Compound & Space group & Method & Result \\
\hline
BiYF$_6$ & Fm$\bar{3}$m, no. 225 & r2SCAN+D3(BJ)-ATM & static permittivity 7 \\
La$_2$NiAu$_2$ & C2/m, no. 12 & r²SCAN & states at the Fermi level per eV per atom of its element (La 5d) 0.74; states at the Fermi level per eV per atom of its element (La 4f) 0.076; states at the Fermi level per eV per atom of its element (Ni 3d) 0.29; states at the Fermi level per eV per atom of its element (Au 5d) 0.051 \\